Calculated properties

## rhombohedral Ag₇NiF₁₂ (R3̄), F 1s level, reference: LiF, in space group 225
r²SCAN results
core-electron binding energy shift (ΔCEBE): 0.29 eV
initial-state CLS: 3.38 eV
core-hole screening contribution to the binding energy shift: -3.08 eV